1. P6/mmm TaB2(10-11) on Pnma Ca2Si(001): r2SCAN+rVV10 (remark: this method failed a lab check: work of separation) ideal work of separation (W_sep) 1.82 J m⁻²